Calculated properties

When the (10-10) surface plane of C14 SrMg2 (P63/mmc) (outermost layer Sr2Mg, subsurface 2 Mg) is calculated with r2SCAN meta-GGA, the γ_surf is 0.59 J m-2.
We ran r2SCAN+U+rVV10 on Rb3VCl7 (P4/mbm) and found that its average volume per atom is 28.6 Å³/atom.
When CeIn2GaI6 (R3) is calculated with r2SCAN+U, the magnetic moment is 0.10 μB per atom.
We ran r2SCAN+rVV10 on BiSbCl (C2/m) and found that its convex hull distance ΔE_hull is 27 meV/atom, its cohesion energy is 2.74 eV/atom, its D_calc is 6.78 g/cm3 and its formation enthalpy with spin-orbit coupling is -0.485 eV/atom.
When VW6Cr (Cmmm) is calculated with r2SCAN meta-GGA, the G-modulus is 143 GPa, the modulus of elasticity is 370 GPa, the Poisson ratio (ν) is 0.29, the D_calc is 16.6 g/cm3, the hydrostatic bulk modulus is 298 GPa and the universal anisotropy factor AU is 0.07.
We ran r2SCAN+rVV10 on a film of FeGa3 (101) on LaYO3 (001) and found that its shortest interatomic distance across the interface is 1.88 Å and its interface dipole is 2.20 eV.
We ran r2SCAN meta-GGA on Sm4Ge3S12 (R3c) and found that its root-mean-square displacement of samarium along the c axis at 298 K is 0.121 Å, its Sm RMS displacement ⊥ c at 298 K is 0.121 Å, its root-mean-square displacement of germanium along the c axis at 298 K is 0.097 Å, its Ge RMS displacement ⊥ c at 298 K is 0.096 Å, its root-mean-square displacement of sulfur along the c axis at 298 K is 0.109 Å and its S RMS displacement ⊥ c at 298 K is 0.115 Å.
When ScGeTe (P4/nmm) is calculated with PET-MAD-S 1.6 (machine-learned potential), the c44 is 45.03 GPa, the VRH Poisson's ratio is 0.228, the polycrystalline longitudinal elastic wave velocity vl is 4.526 km/s, the polycrystalline shear wave velocity is 2.687 km/s and the θD^el is 315.1 K.
When Sn3Sb4 (P-43m) is calculated with r2SCAN+rVV10, the formation energy from the elements is 0.04 eV/atom.
We ran r2SCAN+U+rVV10 shifted to the HSE06 gap on K2MnBr4Cl2 (I4/mmm) and found that its theoretical optical absorption onset relative to Eg is 0.32 eV, its lowest photon energy with direct absorption coefficient α_dir ≥ 10 μm⁻¹ is 1.91 eV, its linear absorption coefficient (direct transitions, 589 nm) is 23 per μm and its ideal solar cell efficiency for a 0.5 μm thick absorber with direct absorption only is 23.6 %.
We ran r2SCAN meta-GGA on CePt5Sb (P-1) and found that its Ce 5d electron count per atom (filled states) is 2.1, its normalized first moment of the occupied Ce 5d projected density of states about EF is -3.45 eV, its Ce 4f electron count per atom (filled states) is 1.2, its normalized first moment of the occupied Ce 4f projected density of states about EF is -0.57 eV, its Pt 5d electron count per atom (filled states) is 9.0 and its normalized first moment of the occupied Pt 5d projected density of states about EF is -3.39 eV.
We ran HSE12 on a 2D sheet of ReTe2 (rhenium ditelluride) (P-1) (1 layer thick) and found that its theoretical minimum direct band gap is 1.896 eV.